DFT results

HSE06 hybrid DFT gives Na3PuCl8 in P2 a calculated E_gap of 2.44 eV.
HSE06 hybrid DFT gives Ta₂NbCN₂ in Pm (+1.5% [100]/[010] shear strain) a D(E) averaged from about 0.2 eV below to about 0.2 eV above EF of 0.166 states/eV per atom, a strain energy of 1.350 meV per atom and a shearing stress of 2.477 GPa.
r2SCAN+rVV10 predicts that ZrMo2O8 in C2/m (+3.38% shear strain between [100] and [010]) has a strain energy of 2.205 meV per atom and a shearing stress of 1.468 GPa.
r2SCAN with HSE06 band edges predicts that a chlorine-on-oxygen substitution (Cl_O) in Bi₆ZnO₇(PO₄)₂ in C2 (4c site at fractional coordinates (0.07, 0.91, 0.71), growth optimized for forming this defect) (remark: further charges may be stable) has a ΔHf (EF = E_VBM + Eg/2) of 0.89 eV.
r2SCAN+rVV10 gives Ca₄Sb₂O(001) with a MoP₂(010) overlayer (remark: this method failed a lab check: work of separation) an ideal work of separation of 0.833 J m-2.
non-SCC DFTB+LJ (tight binding) predicts that C36H30N4 in P-1 (at 2 GPa) has a calculated E_gap of 1.37 eV.
In experiments on Ta2Si (I4/mcm), the density is 13.54 g/cm³ (tetragonal, X-ray density). r2SCAN meta-GGA gives Ta2Si in I4/mcm a rigidity modulus of 124 GPa, a Young's modulus of elasticity of 315 GPa, a Poisson ratio of 0.27, a crystal density of 13.5 g cm⁻³, a hydrostatic bulk modulus of 229 GPa and a universal anisotropy factor AU of 0.18.
r2SCAN+U predicts that MgNi2O4 in I41/a has an average volume per atom of 9.9 Å^3/atom.
r2SCAN meta-GGA gives YNiGa₃ in Pnma an E_form of -0.62 eV/atom.
GGA-PBEsol gives Mg₃Ag₃Sn in P6₃/m a D(E) averaged from about 0.4 eV below to about 0.4 eV above EF of 0.290 states/eV per atom.
HSE06 hybrid DFT gives FrKNaSb in P3̄m1 an average volume per atom of 44.3 Å^3/atom.
HSE06 hybrid DFT predicts that Cs₇Fe₄S₈ in Cc has a calculated minimum vertical gap between the valence and conduction bands of 2.25 eV.
r2SCAN meta-GGA gives Pd₂AuSn₄ in C2/m a ρλ figure of merit along the worst transport axis of 21.3 ×10⁻¹⁶ Ω m².
r2SCAN meta-GGA gives Ga2Ge2O7 in P21/c a Fröhlich α (electrons) of 2.01, an electron polaron binding energy of 110 meV, a polaronic electron mass of 0.46 m0 and a mean energy of the longitudinal polar phonons of 53 meV.
r2SCAN meta-GGA gives Y2Ru2Zn15 in R-3m an ωp of 2.67 eV, a √⟨v_F²⟩ of 4.15 ×10⁵ m/s, a product of resistivity and mean free path of 31.7 ×10⁻¹⁶ Ω m², a lowest free-carrier plasma energy of 2.40 eV, a maximum Drude plasma frequency of 3.15 eV and a ρλ product along the best axis of 24.2 ×10⁻¹⁶ Ω m².
r2SCAN meta-GGA predicts that MgZrRh₄Zn₂ in P4/mmm has a Tc using a Morel–Anderson pseudopotential μ* of 0.10 of 0.00 K and a Tc using a Morel–Anderson pseudopotential μ* of 0.16 of 0.00 K.
r2SCAN meta-GGA predicts that TiCu2Si2 in I4/mmm has an average net Bader charge per Ti atom of 1.39 e, an average net Bader charge per Cu atom of -0.23 e and an average net Bader charge per Si atom of -0.47 e.
r2SCAN meta-GGA predicts that HfP₂S₆ in P4₂/m has an energy above the hull (EAH) of 25 meV per atom, a cohesive energy Ec of 4.20 eV/atom, a crystal density of 3.28 g cm⁻³ and a ΔHf (incl. SOC) of -0.774 eV/atom.
r2SCAN meta-GGA predicts that a (010)-oriented surface of Co₅Ga in C2/m (top layer half a layer of CoGa, then 2 Co) has an isotropic surface stress f (tensile positive) of 2.6 N/m.
r2SCAN meta-GGA gives Li₂MoTe₃ in Cm an average volume per atom of 24.0 Å^3/atom.
r2SCAN meta-GGA gives ScIrGaAl₄ in P4/mmm an ωp of 4.57 eV, a √⟨v_F²⟩ of 7.32 ×10⁵ m/s, a product of resistivity and mean free path of 17.5 ×10⁻¹⁶ Ω m², a lowest free-carrier plasma energy of 3.50 eV, a maximum Drude plasma frequency of 5.03 eV and a ρλ product along the best axis of 14.6 ×10⁻¹⁶ Ω m².
SevenNet-l3i5 (machine-learned potential) gives Sc4C2F in R-3m an average volume per atom of 15.5 Å^3/atom.
r2SCAN with spin–orbit coupling predicts that holes in Ag2ZnSiO4 in Pc (remark: The undoped crystal's own electrons and holes change the coefficient by 10 μV/K or more up to 10¹⁹ per cm³ at 900 K, and the second set's often at heavier doping and lower temperature too. Those values, of which some even have their sign reversed, hang on the gap, and on giving electrons and holes the same relaxation time. r2SCAN usually makes a gap too narrow. HSE06 gives these bands a gap of 2.18 eV; The holes are so heavy that they may hop rather than move in bands, which the calculation assumes) has a maximum PF/τ at room temperature of 14 ×10¹⁰ W/(m K² s), a maximum PF/τ at 600 K of 17 ×10¹⁰ W/(m K² s) and a maximum PF/τ at 900 K of 16 ×10¹⁰ W/(m K² s).
r2SCAN+rVV10 gives amorphous Ag5Te66S29 (remark: a learned potential made the glass) a mass per unit volume of 5.190 g cm⁻³, a Young's modulus of elasticity of 20.4 GPa, a CN_avg of 2.46, a mean bond distance of 2.670 Å and a formation energy per atom (E_form) of 0.118 eV/atom.
r2SCAN+rVV10 gives CsCl-type CsI in Pm-3m a vibrational Helmholtz free energy at 50 K of 7 meV per atom, a vibrational Helmholtz free energy at 100 K of -7 meV per atom, a vibrational Helmholtz free energy at 200 K of -50 meV per atom, a vibrational Helmholtz free energy at 298 K of -106 meV per atom, a vibrational Helmholtz free energy at 600 K of -323 meV per atom and a vibrational Helmholtz free energy at 1000 K of -670 meV per atom.
r2SCAN+rVV10 predicts that a-Hf–Al–Zr–Ba–O (21.1 at.% Hf, 5.6 at.% Al, 5.6 at.% Zr, 2.8 at.% Ba and 64.8 at.% O) (remark: a learned potential made the glass) has a cv (harmonic, 500 K) of 0.379 J/g·K and a cv (harmonic, 600 K) of 0.392 J/g·K.
r2SCAN meta-GGA predicts that Ti₄NiInN₂ in P6̄m2 has an unscreened Drude ħω_p of 2.51 eV, a lowest of the three principal unscreened plasma energies of 1.41 eV, a lowest bulk plasmon energy of 14.56 eV, a solar absorptivity of the opaque material of 44 %, a daylight transmittance of a 10 nm film of 19 % and a bandwidth of hyperbolic dispersion of 0.00 eV.
r2SCAN meta-GGA gives Y₆WO₁₂ in R3̄ (T = 600 K) a Λ_median of heat-carrying phonons of 18 nm, a v_median of heat-carrying phonons of 3.2 km s⁻¹ and a median relaxation time of heat-carrying phonons of 4.6 ps.
Experimentally, MnPd (P4/mmm) has an ordered moment of 4.4 μB (for Mn, neutron diffraction). rVV10 predicts that MnPd in Pm-3m has a Mn spin moment of 3.71 Bohr magnetons.
G0W0 from r2SCAN, with spin-orbit coupling where it matters, averaged at 300 K, over all directions predicts that monoclinic bismuth scandium oxide has a G₀W₀ mean hole effective mass mh* of 3.27 m0.
HSEsol gives SrAu₂O₄ in I4₁/a a net magnetic moment μ of 0.00 μB/atom.
r2SCAN meta-GGA gives Ti₈C₄N₃ in C2/m a C46 of 0.4 GPa.